Simulation summary

Crystal  Symmetry  Theory  Remark  Maximum on-site magnetic moment [μ_B]  Magnetization [T]  abs(P(EF)) [%]  Magnetic energy difference ΔE = E_other − EFM (lowest-energy other order) [meV per magnetic atom]
Mn2Ga2Si  P-3m1  r²SCAN  the magnetic order is undecided  2.46  0.77  33  3